Er2TeO6 (P42/mnm) / DFT (r2SCAN) / volume of the unit cell 238.9 Å³ / number of atoms in the cell 18
Gd(CN2)Cl (P21/m) / DFT (r2SCAN) / volume of the unit cell 146.0 Å³ / number of formula units Z 2 / volume per atom 14.60 Å³
Ga2BiCl (P-6m2) / optB88-vdW / volume of the unit cell 243.2 Å³ / number of atoms in the cell 8
In4As3Sb (Cm) / DFT (r2SCAN) / volume of the unit cell 964.1 Å³ / number of formula units Z 4 / volume per atom 30.13 Å³
C14H19NO (P2_1) / r2SCAN+rVV10 / volume of the unit cell (70 atoms) 581.0 Å³
IrSeBr (Pmmn) / DFT (LDA) / volume of the unit cell 134.3 Å³ / number of atoms in the cell 6
PaNCl (Pmmn) / r2SCAN+rVV10 / volume of the unit cell 135.5 Å³ / number of atoms in the cell 6
BaPd3Ge2 (P6/mmm) / DFT (r2SCAN) / volume of the unit cell 119.0 Å³ / number of atoms in the cell 6
CsPbIF2 (P4/mmm) / DFT-PBE / volume of the unit cell 167.8 Å³ / number of formula units Z 1 / volume per atom 33.55 Å³
Au4CuGa (Cmmm) / DFT-PBEsol / volume of the unit cell 189.0 Å³ / number of formula units Z 2 / volume per atom 15.75 Å³
γ''-iron mononitride / DFT-PBEsol / volume of the unit cell 72.72 Å³ / number of atoms in the cell 8
Ta2WCo (Fm-3m) / AM05 / volume of the unit cell (16 atoms) 243.8 Å³
Lu2AuCu (Pmc2_1) / hybrid DFT (HSE06) / volume of the unit cell (Z = 2) 175.2 Å³
cobalt distannide (CoSn2) (I4/mcm) / DFT (r2SCAN) / volume of the unit cell 217.9 Å³ / number of atoms in the cell 12
KAg3Se2 (C2/m) / DFT-PBE / volume of the unit cell 597.5 Å³ / number of formula units Z 4 / volume per atom 24.90 Å³
CuNi4FeS8 (F-43m) / DFT-PBEsol / volume of the unit cell 812.7 Å³ / number of formula units Z 4